{"compound": "PuNaK₂O₅", "space_group": "Immm", "method": "DFT (r2SCAN)", "E_form [eV atom⁻¹]": -2.2}
{"compound": "HfCoAs", "space_group": "Pnma", "method": "HSE06 + SOC", "Seebeck coefficient along a at zero doping and T = 300 K [μV K⁻¹]": 17, "Seebeck coefficient along a at zero doping and T = 600 K [μV K⁻¹]": 24, "Seebeck coefficient along a at zero doping and T = 900 K [μV K⁻¹]": 12, "intrinsic Seebeck coefficient along the b axis at 300 K [μV K⁻¹]": -35, "intrinsic Seebeck coefficient along the b axis at 600 K [μV K⁻¹]": -46, "intrinsic Seebeck coefficient along the b axis at 900 K [μV K⁻¹]": -48}
{"compound": "Sn₂Al₂Ba₃", "space_group": "Immm", "method": "DFT (r2SCAN)", "square root of the per-axis mean-square displacement (MSD) of Ba at 298 K [Å]": 0.113, "square root of the per-axis mean-square displacement (MSD) of Al at 298 K [Å]": 0.116, "square root of the per-axis mean-square displacement (MSD) of Sn at 298 K [Å]": 0.107}
{"compound": "MgO", "space_group": "R3m", "experimental value": "MgO (Fm-3m): formation enthalpy = -601.6 kJ/mol (298 K, microcrystal)", "method": "hybrid DFT (HSE06)", "E_form [eV atom⁻¹]": -2.7}
{"compound": "Zn₂AgMgCa", "space_group": "Imm2", "method": "DFT (r2SCAN)", "color coordinate L*": 91, "CIE a*": 3, "b*": 10, "CIELAB chroma C*": 10}
{"compound": "HgCd2Te3", "space_group": "Cc", "system": "interstitial Al", "method": "r2SCAN+rVV10, against HSE06's band edges", "distance of the deepest charge transition level from the closer band edge [eV]": 0.14}
{"compound": "Al₄Hf₂C₅", "space_group": "R-3m", "method": "DFT (r2SCAN)", "volume-specific absorption cross-section σ_abs/V of a small sphere in H₂O (400–700 nm) [μm²/μm³]": 16, "volume-specific absorption cross-section σ_abs/V of a small sphere in H₂O (700–1350 nm) [μm²/μm³]": 4.3}
{"compound": "La3Pt4As2", "space_group": "C2/m", "method": "DFT (r2SCAN)", "E_form [eV atom⁻¹]": -1.3}
{"compound": "InHg₂AgS₄", "space_group": "I-42m", "method": "r2SCAN + SOC", "remark": "The undoped crystal's own electrons and holes change the coefficient by 10 μV/K or more up to 10¹⁹ per cm³ at 600 K and up to 10²⁰ at 900 K, and the second set's often at heavier doping and lower temperature too. Those values, of which some even have their sign reversed, hang on the gap, and on giving electrons and holes the same relaxation time. r2SCAN usually makes a gap too narrow. HSE06 gives these bands a gap of 0.90 eV", "thermoelectric power of the undoped crystal at 300 K [μV K⁻¹]": -338, "thermoelectric power of the undoped crystal at 600 K [μV K⁻¹]": -171, "thermoelectric power of the undoped crystal at 900 K [μV K⁻¹]": -121}
{"compound": "ordered Sn₀.₄Ge₀.₆S₀.₄Te₀.₆", "space_group": "Cm", "system": "+1% [100] uniaxial strain", "method": "DFT-PBEsol", "lowest zone-center optical phonon frequency (negative if imaginary) [cm⁻¹]": 38.51}
{"compound": "Ru₃Ba₄O₁₀", "space_group": "Cmce", "method": "BEEF-vdW", "remark": "in its own antiferromagnetic order", "magnetic moment per atom [μ_B/atom]": 0.0}
{"compound": "Sb2S3", "space_group": "C2/m", "system": "Cl on S's site, site 4i at 0.43 0 0.15, in the growth that favours it most", "method": "r2SCAN+rVV10 with HSE06 band edges", "E_form at the VBM (q = +1) [eV]": -0.56, "E_form at the VBM (q = 0) [eV]": 1.01, "E_form at the VBM (q = -1) [eV]": 2.29}
{"compound": "Sm₂CeNa₃S₆", "space_group": "C2/m", "method": "hybrid DFT (HSE06)", "remark": "4f levels left out", "calculated E_g (direct) [eV]": 2.84}
{"compound": "CdCs₃Cl₅", "space_group": "I4/mcm", "system": "neutral Cl vacancy defect (Vac_Cl) (6-fold site), 36-atom simulation cell, with respect to the elemental phases", "method": "AM05", "remark": "doubtful: it includes the strain energy of another functional's geometry", "E_f [eV]": 3.3}
{"compound": "zirconia (001) (P4₂/nmc)/Ba₂HfS₄ (001) (I4/mmm) junction", "method": "r2SCAN+rVV10", "ideal work of separation [J/m^2]": 0.824, "shortest nearest-neighbor distance across the interface [Å]": 2.71, "interface dipole potential [eV]": 1.80}
{"compound": "Zr₄GeSb₇", "space_group": "Pm", "method": "DFT (r2SCAN)", "C44 [GPa]": 52.0, "C55 [GPa]": 61.4, "C66 [GPa]": 82.2, "C15 [GPa]": -1.6, "C25 [GPa]": -3.0, "C35 [GPa]": 2.6}